Computed values

| Crystal | Symmetry | Method | Real part of the dielectric function at 633 nm | Imaginary part of the dielectric function at 633 nm |
|---|---|---|---|---|
| CsCd2 | Imma | r²SCAN | 0.96 | 13 |
| MgAg4Ga | P4/mmm | r²SCAN | -14 | 15 |
| InGeTe3 | P2_1/m | r2SCAN+rVV10 | 10 | 15 |
| SmPd2Si | Pnma | r²SCAN | -0.20 | 22 |